Calculated properties

MACE-MPA-0 (machine-learned potential) gives NiCe (space group Cmcm) (remark: doubtful: it relaxed to a cell whose proportions differ from the given one's by over 8%) a VRH shear modulus G of 9.57 GPa, a VRH-averaged elastic modulus E of 27.15 GPa, a Poisson's ratio (Voigt–Reuss–Hill average) of 0.418, a longitudinal sound velocity vl (polycrystalline) of 2.906 km s⁻¹, a speed of sound (shear waves, polycrystal) of 1.090 km s⁻¹ and a Debye temperature from elastic constants of 134.6 K. PET-MAD-S 1.6+D3(BJ) (machine-learned potential) gives LiClF6 (space group R-3) a VRH shear modulus G of 8.61 GPa, a VRH-averaged elastic modulus E of 22.13 GPa, an elastic stiffness constant C11 of 21.25 GPa, an elastic stiffness constant C12 of 8.23 GPa, an elastic stiffness constant C13 of 11.32 GPa and an elastic stiffness constant C33 of 73.62 GPa. SevenNet-l3i5 (machine-learned potential) gives lithium metagermanate (space group Cc) a VRH shear modulus G of 36.68 GPa, a VRH-averaged elastic modulus E of 92.98 GPa, a Poisson's ratio (Voigt–Reuss–Hill average) of 0.267, a longitudinal sound velocity vl (polycrystalline) of 5.858 km s⁻¹, a speed of sound (shear waves, polycrystal) of 3.301 km s⁻¹ and a Debye temperature from elastic constants of 490.8 K. PET-OMat-S (machine-learned potential) gives Co3MnSc2 (space group Cmmm) a VRH shear modulus G of 59.87 GPa, a VRH-averaged elastic modulus E of 154.5 GPa, a Poisson's ratio (Voigt–Reuss–Hill average) of 0.290, a longitudinal sound velocity vl (polycrystalline) of 5.637 km s⁻¹, a speed of sound (shear waves, polycrystal) of 3.066 km s⁻¹ and a Debye temperature from elastic constants of 422.8 K. PET-OMAD-S (machine-learned potential) predicts that LaCsSe2 (space group R-3m) has a VRH shear modulus G of 14.28 GPa, a VRH-averaged elastic modulus E of 37.34 GPa, an elastic stiffness constant C11 of 50.67 GPa, an elastic stiffness constant C12 of 21.29 GPa, an elastic stiffness constant C13 of 22.67 GPa and an elastic stiffness constant C33 of 56.67 GPa. PET-OMat-S (machine-learned potential) gives ZnGa3Ir4 (space group P4/mmm) a VRH shear modulus G of 85.03 GPa, a VRH-averaged elastic modulus E of 224.8 GPa, an elastic stiffness constant C11 of 332.0 GPa, an elastic stiffness constant C12 of 153.2 GPa, an elastic stiffness constant C13 of 148.8 GPa and an elastic stiffness constant C33 of 326.2 GPa. r2SCAN predicts that MgGeS2 (space group P4/mmm) has a VRH shear modulus G of 51.90 GPa, a VRH-averaged elastic modulus E of 126.1 GPa, an elastic stiffness constant C11 of 142.8 GPa, an elastic stiffness constant C12 of 53.53 GPa, an elastic stiffness constant C13 of 25.45 GPa and an elastic stiffness constant C33 of 169.6 GPa. MACE-MPA-0 (machine-learned potential) gives Al5FeNi4 (space group P4/mmm) a VRH shear modulus G of 80.55 GPa, a VRH-averaged elastic modulus E of 209.1 GPa, an elastic stiffness constant C11 of 231.7 GPa, an elastic stiffness constant C12 of 143.1 GPa, an elastic stiffness constant C13 of 143.8 GPa and an elastic stiffness constant C33 of 225.7 GPa.